Computed values

Compound; Symmetry; Method; Remark; Result
ZnZrSi; Pnma, No. 62; r2SCAN meta-GGA; -; "energy above hull 32 meV/atom; cohesive energy 4.56 eV/atom; states at Fermi level 0.15 per eV per atom; unenhanced Sommerfeld coefficient 1.05 mJ/(mol K²); density 6.28 g/cm³"
Y4TeSeS2; P2/m, No. 10; r2SCAN meta-GGA; -; "energy above hull 33 meV/atom; cohesive energy 5.41 eV/atom; states at Fermi level 0.30 per eV per atom; unenhanced Sommerfeld coefficient 5.60 mJ/(mol K²); density 5.45 g/cm³; formation energy with spin-orbit coupling -2.013 eV/atom"
BaBe2N2; I4/mcm; PET-OMAD-S (machine-learned potential); -; "lowest optical phonon at the zone centre (negative if imaginary) 94.14 cm⁻¹; mean linear thermal expansion coefficient at 300 K -0.323 10⁻⁶/K; thermal expansion coefficient across the c axis at 300 K 11.59 10⁻⁶/K; thermal expansion coefficient along the c axis at 300 K -24.15 10⁻⁶/K; mean Grüneisen parameter at 300 K -0.043; heat capacity at constant pressure at 300 K 81.70 J/(mol K)"
L12 Mn3Sb; Pm-3m, No. 221; r2SCAN meta-GGA; -; "isochoric heat capacity (50 K) 31.6 J/(mol K); isochoric heat capacity (100 K) 69.2 J/(mol K); isochoric heat capacity (200 K) 90.4 J/(mol K); isochoric heat capacity (298 K) 95.2 J/(mol K); isochoric heat capacity (600 K) 98.8 J/(mol K); isochoric heat capacity (1000 K) 99.2 J/(mol K)"
MgPtSi; Pnma; r2SCAN meta-GGA; -; "energy above hull 5 meV/atom; cohesive energy 4.79 eV/atom; states at Fermi level 0.28 per eV per atom; unenhanced Sommerfeld coefficient 1.95 mJ/(mol K²); density 8.57 g/cm³; formation energy with spin-orbit coupling -0.757 eV/atom"
Pd2AuZn3; P4/mmm; r2SCAN meta-GGA; -; "energy above hull 12 meV/atom; cohesive energy 3.14 eV/atom; states at Fermi level 0.28 per eV per atom; unenhanced Sommerfeld coefficient 3.96 mJ/(mol K²); density 11.56 g/cm³; formation energy with spin-orbit coupling -0.464 eV/atom"
non-crystalline Zn0.56In0.24Si0.2Ox; -; r2SCAN+rVV10; a learned potential made the glass; "vibrational entropy at 300 K 2.55 k_B per atom; zero-point energy 69.7 meV/atom"
Ba7NbB6O18; R-3, No. 148; r2SCAN meta-GGA; -; "vibrational entropy (50 K) 83 J/(mol K); vibrational entropy (100 K) 237 J/(mol K); vibrational entropy (200 K) 506 J/(mol K); vibrational entropy (298 K) 710 J/(mol K); vibrational entropy (600 K) 1152 J/(mol K); vibrational entropy (1000 K) 1526 J/(mol K)"
Mg12Ag6Al; R-3; r2SCAN meta-GGA; -; "energy above hull 74 meV/atom; cohesive energy 2.26 eV/atom; states at Fermi level 0.31 per eV per atom; unenhanced Sommerfeld coefficient 13.7 mJ/(mol K²); density 4.40 g/cm³"
Al3P2As; Imm2, No. 44; GGA-PBEsol; -; "lowest optical phonon at the zone centre (negative if imaginary) 105.7 cm⁻¹; mean electronic relative permittivity 8.733; mean linear thermal expansion coefficient at 300 K 3.176 10⁻⁶/K; mean Grüneisen parameter at 300 K 0.472; heat capacity at constant pressure at 300 K 126.96 J/(mol K); entropy at 298.15 K 140.52 J/(mol K)"
Pa2CmO6; P-3m1, No. 164; r2SCAN meta-GGA; -; "energy above hull 6 meV/atom; cohesive energy 7.60 eV/atom; states at Fermi level 0.32 per eV per atom; unenhanced Sommerfeld coefficient 0.90 ×10⁻⁴ k_B/K per atom; density 10.85 g/cm³; net moment 1 μB per formula unit"
Ir2Ni3Fe3; Immm, No. 71; r2SCAN meta-GGA; -; "energy above hull 106 meV/atom; cohesive energy 5.33 eV/atom; states at Fermi level 0.92 per eV per atom; unenhanced Sommerfeld coefficient 17.28 mJ/(mol K²); density 12.47 g/cm³; formation energy with spin-orbit coupling -0.063 eV/atom"
CoIr; Pm-3m, No. 221; PBEsol+DMFT; not the ground state; electronic heat capacity coefficient γ 29.02 mJ/(mol K²)
In2Ru2LaB; P4/mmm, No. 123; r2SCAN meta-GGA; -; "energy above hull 37 meV/atom; cohesive energy 5.04 eV/atom; states at Fermi level 0.31 per eV per atom; unenhanced Sommerfeld coefficient 4.44 mJ/(mol K²); density 8.59 g/cm³"
Ga3RhDy2; Cm, No. 8; a learned potential, quasi-harmonic to first order, at constant pressure, without any electrons' part, on a structure that the potential relaxed and DFT didn't; -; heat capacity at constant pressure at 300 K by a learned potential 147.0 J/(mol K)
Mn6LiP4; P-6m2, No. 187; r2SCAN meta-GGA; -; "energy above hull 43 meV/atom; cohesive energy 3.71 eV/atom; states at Fermi level 0.42 per eV per atom; unenhanced Sommerfeld coefficient 10.9 mJ/(mol K²); density 5.52 g/cm³"
Pt2ZnNa2O6; C2/m, No. 12; r2SCAN meta-GGA; -; "isochoric heat capacity (50 K) 32 J/(mol K); isochoric heat capacity (100 K) 87 J/(mol K); isochoric heat capacity (200 K) 168 J/(mol K); isochoric heat capacity (298 K) 212 J/(mol K); isochoric heat capacity (600 K) 256 J/(mol K); isochoric heat capacity (1000 K) 267 J/(mol K)"
NASICON-type Ti2P3O12; -; r2SCAN meta-GGA; -; "energy above hull 55 meV/atom; cohesive energy 5.77 eV/atom; states at Fermi level 0.43 per eV per atom; unenhanced Sommerfeld coefficient 17.2 mJ/(mol K²); density 2.72 g/cm³"
Ni4FeV; Cmmm, No. 65; PBEsol+DMFT; -; electronic heat capacity coefficient γ 36.036 mJ/(mol K²)
Sr3MgZn3; Imm2; a learned potential, harmonic, at constant volume, without any electrons' part, on a structure that the potential relaxed and DFT didn't; -; harmonic heat capacity at 298 K by a learned potential 170.8 J/(mol K)
Pd2Rh2Co; I4/mmm, No. 139; PBEsol+DMFT; -; electronic heat capacity coefficient γ 53.25 mJ/(mol K²)
V2MgO5; Cmcm, No. 63; r2SCAN+U; -; "vibrational entropy (50 K) 7.2 J/(mol K); vibrational entropy (100 K) 29.6 J/(mol K); vibrational entropy (200 K) 85.6 J/(mol K); vibrational entropy (298 K) 136.0 J/(mol K); vibrational entropy (600 K) 251.2 J/(mol K); vibrational entropy (1000 K) 347.2 J/(mol K)"
Ga2SnTe; I-42d; r2SCAN+rVV10, harmonic, at constant volume; -; harmonic heat capacity at 298 K by r2SCAN 95.6 J/(mol K)
Ca2NaRb3F9; P-3m1, No. 164; r2SCAN meta-GGA; -; "energy above hull 59 meV/atom; cohesive energy 4.25 eV/atom; states at Fermi level 0.84 per eV per atom; unenhanced Sommerfeld coefficient 29.6 mJ/(mol K²); density 3.36 g/cm³"
Ag2ZrMg; Fm-3m, No. 225; r2SCAN meta-GGA; -; "energy above hull 37 meV/atom; cohesive energy 3.42 eV/atom; states at Fermi level 0.41 per eV per atom; unenhanced Sommerfeld coefficient 3.88 mJ/(mol K²); density 7.26 g/cm³"
Ni5Ti(PO4)6; R3; r2SCAN+U; -; "energy above hull 126 meV/atom; states at Fermi level 0.18 per eV per atom; unenhanced Sommerfeld coefficient 15.1 mJ/(mol K²); density 3.58 g/cm³"
MnInSi; Pmmm; PBEsol+DMFT; -; electronic heat capacity coefficient γ 23.121 mJ/(mol K²)
AuAl2 with Ga on 1 of 14 Al sites; -; r2SCAN meta-GGA; -; "volume change on forming from the elements 9.06 %; heat of formation -0.464 eV/atom; energy above competing phases 0.00099 eV/atom"
BaSrMg2; P4/mmm; r2SCAN meta-GGA; -; "energy above hull 49 meV/atom; cohesive energy 1.85 eV/atom; states at Fermi level 0.88 per eV per atom; unenhanced Sommerfeld coefficient 8.32 mJ/(mol K²); density 2.88 g/cm³"
In4AuCa; Pmma, No. 51; r2SCAN meta-GGA; -; "energy above hull 94 meV/atom; cohesive energy 2.88 eV/atom; states at Fermi level 0.39 per eV per atom; unenhanced Sommerfeld coefficient 5.46 mJ/(mol K²); density 7.66 g/cm³; formation energy with spin-orbit coupling -0.366 eV/atom"
NiAlGe; P4/nmm; PBEsol+DMFT; -; electronic heat capacity coefficient γ 2.388 mJ/(mol K²)
BiHSe2O6; Cc, No. 9; r2SCAN+rVV10; -; "vibrational entropy (50 K) 32 J/(mol K); vibrational entropy (100 K) 82 J/(mol K); vibrational entropy (200 K) 165 J/(mol K); vibrational entropy (298 K) 230 J/(mol K); vibrational entropy (600 K) 370 J/(mol K); vibrational entropy (1000 K) 486 J/(mol K)"